Task: estimate the DFT-r2SCAN result for CrZrSi (Pnma).
Answer: volume of the unit cell 197.2 Å³ and number of atoms in the cell 12

Q: What does DFT-HSE06 give for La5KTe8 (I-4)?
A: The unit cell volume is 923.7 Å³, the number of atoms in the cell is 28 and the volume per atom is 32.99 Å³.

Task: estimate the DFT (LDA) result for xenotime yttrium(III) phosphate.
Answer: unit cell volume (24 atoms) 276.7 Å³

Task: estimate the DFT-HSE06 result for VMg3O4 (P2/c).
Answer: cell volume V 151.0 Å³ and number of formula units Z 2

Q: What does SCAN give for GaHf2As3 (P-4m2)?
A: The unit cell volume (6 atoms) is 108.5 Å³.

Task: estimate the r2SCAN+D3(BJ)-ATM result for GaInS2 (P-6m2).
Answer: cell volume V 192.8 Å³ and number of formula units Z 2

Q: What does DFT-r2SCAN give for HfSc5N6 (C2/m)?
A: The unit cell volume (24 atoms) is 273.2 Å³.

Q: What does DFT (LDA) give for Cu4IrW (F-43m)?
A: The conventional cell volume is 284.1 Å³ and the number of atoms in the cell is 24.

Task: estimate the DFT-HSE06 result for ZnLaAsN (R3m).
Answer: volume of the unit cell (hexagonal axes, 12 atoms) 252.7 Å³

Task: estimate the rev-vdW-DF2 result for Pb4Sb3 (R-3m).
Answer: cell volume (hexagonal axes) 693.2 Å³, number of formula units Z 3 and volume per atom 33.01 Å³

Task: estimate the DFT-PBEsol result for VErS4 (I41/amd).
Answer: cell volume V (Z = 4) 552.1 Å³

Q: What does SevenNet-0 (machine-learned potential) give for Si3GeN4O2 (P1)?
A: The volume of the unit cell is 126.4 Å³ and the number of formula units Z is 1.

Task: estimate the PBE+D3(BJ) result for niobium(IV) sulfide (P63mc).
Answer: conventional cell volume 111.4 Å³, number of formula units Z 2 and volume per atom 18.57 Å³

Q: What does r2SCAN+D3(BJ) give for InY2N (Cmcm)?
A: The unit cell volume is 322.7 Å³ and the number of atoms in the cell is 16.

Task: estimate the MACE-MPA-0 (machine-learned potential) result for SrNiZnGa (R3m).
Answer: cell volume V (hexagonal axes, 12 atoms) 265.7 Å³

Task: estimate the DFT-r2SCAN result for Hg4Cd2Se5S (Cm).
Answer: volume of the conventional unit cell (Z = 2) 689.3 Å³